{"formula": "K₂SnMg₂Te₄", "sg": "C2/m, No. 12", "xc": "HSE", "remark": "without LO-TO splitting", "ω_max(Γ) [cm⁻¹]": 296}